Calculated properties

[r²SCAN+U] CaLa2CoO6 [No. 14]: magnetisation μ0M = 0.091 T
[r²SCAN+U] Ac3Ni2MnO9 [No. 164]: magnetisation μ0M = 0.39 T, spin polarization at the Fermi level = 100 %